r²SCAN gives Ca3YMg4 in P4/mmm a total spin moment per formula unit of 0.38 μB.

PBEsol predicts that Fe2Pt3Ni3 in P4mm (remark: another spin order may be lower) has a net magnetic moment of 9.09 μB per formula unit.

HSE06 gives Sr2CrSnO6 in Fm-3m (remark: another spin order may be lower) a magnetic moment of 2.0 μB/formula unit.

r²SCAN predicts that Sc3Sn in Pm-3m has a total spin moment per formula unit of 2.67 μB.